| Formula | Space group | Theory | Remark | Result |
|---|---|---|---|---|
| tetragonal ordered Hf0.25Zr0.25Ti1.5Mn | I4/mmm, no. 139 | r2SCAN meta-GGA | - | conventional cell volume 368.4 Å³; number of atoms in the cell 24 |
| tetragonal Mg1 O4 Sc2 | I4/mmm, no. 139 | MACE-MPA-0 (machine-learned potential) | - | unit cell volume 154.8 Å³; number of atoms in the cell 14 |
| tetragonal Ga1 In4 N5 | I-4m2, no. 119 | TM | - | unit cell volume 294.9 Å³; number of formula units Z 2 |
| NiCu2Al3 | P4/mmm | r2SCAN meta-GGA | - | volume of the unit cell (6 atoms) 74.82 Å³; volume per atom 12.47 Å³ |
| Al3Si33BC36 | Cm | r2SCAN meta-GGA | - | cell volume V (Z = 2) 1508 Å³ |
| tetragonal Be1 Hg2 Mg1 Te4 | P-4m2, no. 115 | PET-OMat-S (machine-learned potential) | - | volume of the unit cell (8 atoms) 258.3 Å³ |
| NaGeSiN3 | Cm | DFT (PBE) | - | conventional cell volume 280.2 Å³; number of atoms in the cell 24 |
| KSr2AsI2 | P-6m2 | rSCAN | - | volume of the unit cell 230.7 Å³; number of atoms in the cell 6 |
| ZnSiBi2 | I-42d | HSE06+D3 | - | cell volume V (Z = 4) 466.2 Å³ |
| HfCuGa | P-62m | r2SCAN+SOC | - | volume of the conventional unit cell (9 atoms) 141.8 Å³; volume per atom 15.75 Å³ |
| orthorhombic Ir1 Ni3 O5 | Pmn21, no. 31 | r2SCAN+U | - | volume of the unit cell 697.7 Å³; number of formula units Z 8 |
| orthorhombic Ta1 W6 | Fmmm, no. 69 | EAM (force field) | - | unit cell volume (Z = 4) 450.8 Å³ |
| cubic Cd1 Pb1 Zn2 | F-43m, no. 216 | LAK | - | unit cell volume 386.8 Å³; number of formula units Z 4; volume per atom 24.17 Å³ |
| tetragonal Au1 Cu1 In6 Pd8 | I4/mmm, no. 139 | r2SCAN meta-GGA | - | conventional cell volume 539.0 Å³; number of atoms in the cell 32 |
| Hf3Pt5 | Pbam | PET-OMAD-S (machine-learned potential) | - | unit-cell volume 273.7 Å³; number of atoms in the cell 16; volume per atom 17.11 Å³ |
| monoclinic potassium cyanamide | C2/m, no. 12 | r2SCAN meta-GGA | - | unit cell volume (Z = 2) 179.1 Å³; volume per atom 17.91 Å³ |
| cubic Fe1 Ni3 S4 | P-43m, no. 215 | r2SCAN meta-GGA | - | unit cell volume (8 atoms) 136.4 Å³ |
| orthorhombic ordered Cu2Si0.5Ge0.5 | Imma, no. 74 | DFT (PBEsol) | - | volume of the unit cell (24 atoms) 313.2 Å³ |
| tetragonal dimanganese boride | - | r2SCAN meta-GGA | - | volume of the unit cell (Z = 4) 109.9 Å³ |
| tetragonal Hg1 Rh1 Zr2 | P4/mmm, no. 123 | optB86b-vdW | doubtful: it relaxed to a cell whose proportions differ from the given one's by over 8% | unit cell volume (4 atoms) 77.83 Å³; volume per atom 19.46 Å³ |
| monoclinic ordered TaSe1.5S1.5 | Pm, no. 6 | rev-vdW-DF2 | - | volume of the unit cell 324.2 Å³; number of atoms in the cell 16 |
| rhombohedral Ag2 Cd1 Cl6 Pb1 | R3, no. 146 | HSE06 hybrid DFT | - | unit cell volume (hexagonal axes, 30 atoms) 797.5 Å³; volume per atom 26.58 Å³ |
| monoclinic Al1 Co1 F5 | C2/m, no. 12 | r2SCAN+U | - | unit cell volume 162.5 Å³; number of atoms in the cell 14; volume per atom 11.61 Å³ |
| Na2HfTeO6 | R-3 | HISS+SOC | - | unit cell volume (hexagonal axes, 30 atoms) 350.9 Å³; volume per atom 11.70 Å³ |